First-principles data

γ-lithium aluminate by at 0 K, r2SCAN -> largest clamped electro-optic coefficient 0.03 pm/V, n³r^S in the optimum orientation 0.1 pm/V, maximum clamped n³r/ε (ε along the applied field) 0.02 pm/V
Rb2MgGeBr6 [P21/c] by at 0 K, the Pockels tensor -> largest clamped electro-optic coefficient 0.00 pm/V, maximum clamped n³r/ε (ε along the applied field) 0.00 pm/V, n³r^S in the optimum orientation 0.0 pm/V
MgHg2ZnS4 [I-4] by at 0 K, r2SCAN -> largest clamped electro-optic coefficient 10.01 pm/V, clamped n³r/ε in the optimal direction (ε parallel to the applied field) 10.40 pm/V, largest product of refractive index cubed and clamped Pockels coefficient 156.2 pm/V
RbWSbO6 [Ima2] by at 0 K, r2SCAN -> largest clamped electro-optic coefficient 14.39 pm/V, n³r^S in the optimum orientation 109.8 pm/V, maximum clamped n³r/ε (ε along the applied field) 5.53 pm/V
KZnAsO4 [Cc] by at 0 K, r2SCAN -> largest clamped electro-optic coefficient 2.22 pm/V, n³r^S in the optimum orientation 10.3 pm/V, maximum clamped n³r/ε (ε along the applied field) 1.61 pm/V
Li2GeWO6 [R3] by at 0 K, r2SCAN -> largest clamped electro-optic coefficient 6.99 pm/V, n³r^S in the optimum orientation 76.8 pm/V, maximum clamped n³r/ε (ε along the applied field) 1.92 pm/V
Sr3Ge2O3Te3 [R3m] by at 0 K, r2SCAN+rVV10 -> largest clamped electro-optic coefficient 1.76 pm/V, largest product of refractive index cubed and clamped Pockels coefficient 23.8 pm/V, clamped n³r/ε in the optimal direction (ε parallel to the applied field) 2.35 pm/V
germanium telluride (GeTe) [P63mc] by at 0 K, r2SCAN+rVV10 -> largest clamped electro-optic coefficient 10.54 pm/V, largest product of refractive index cubed and clamped Pockels coefficient 98.4 pm/V, clamped n³r/ε in the optimal direction (ε parallel to the applied field) 21.95 pm/V